According to r2SCAN with spin–orbit coupling, Ru2CrSi (P4/mmm) has an orbital moments (spins along c, Cr) of -0.017 μB. According to r2SCAN+rVV10, BaSrAuAl (R3m) has an exfoliation energy of 33.5 meV/Å², an exfoliation energy of 149 meV/atom, a layer states at Fermi level of 0.33 per eV per atom, a layer step in vacuum level of 0.03 eV and a layer thickness between outermost nuclei of 4.08 Å. According to r2SCAN+rVV10 and r2SCAN, Ba5Ga4Te4S7 (Imm2) has a largest shear thickness coupling k2 of 4.3 %, a largest clamped film e31f of 0.26 C/m² and a largest harvesting figure of 0.65 GPa. According to r2SCAN meta-GGA, the (0001) surface of SrTi(BO3)2 (R-3) (ending in half a plane of Sr over BO3, from the bulk band edges) has a surface electron affinity of 1.33 eV. At the r2SCAN meta-GGA level, FeRh4PdGa2 (P4/mmm) shows a mean Bader basin volume (Fe) of 9.8 Å³, a mean Bader basin volume (Rh) of 15.8 Å³, a mean Bader basin volume (Pd) of 14.7 Å³ and a mean Bader basin volume (Ga) of 11.2 Å³. At the r2SCAN+rVV10 level, KGdMgSe3 (Cmcm) shows a mean Bader basin volume (K) of 22.4 Å³, a mean Bader basin volume (Gd) of 17.5 Å³, a mean Bader basin volume (Mg) of 6.3 Å³ and a mean Bader basin volume (Se) of 41.5 Å³. At the HSE06 hybrid DFT level, Ga on Zn's site next to a vacancy of O in wurtzite ZnO (P63mc) shows a metastable transition level above valence band (+3/+2) of 1.71 eV, a metastable transition level below conduction band (+3/+2) of 0.82 eV, a metastable transition level above valence band (+2/+1) of 0.81 eV and a metastable transition level below conduction band (+2/+1) of 1.72 eV. According to r2SCAN meta-GGA, TmTiO3Cl (C2/m) has an electron density of states mass of 7.9 m_e, an effective density of conduction states at 300 K of 5.6e+20 per cm³ and a distance to the next conduction band of 0.29 eV.